Crystal; Symmetry; System; Method; Remark; Result
monoclinic VAlO4; C2/m, no. 12; Mo_V defect; HSE06; further charges may be stable; "(+/0) donor level above the valence band 2.81 eV; donor ionization energy (+/0) 1.06 eV"
As(0001)/1L-α-In2Se3 (tetrahedral In down) junction; -; -; r2SCAN+rVV10 with HSE06 band edges; this method failed a lab check: a barrier's change between two contacts, against spectra; "φBn 0.716 eV; φBp 0.821 eV"